Calculated properties

1. Ti$_{2}$Cu$_{2}$InGa (P$\bar{6}$m2, hexagonal): PBEsol cell volume 90.71 Å³, number of formula units Z 1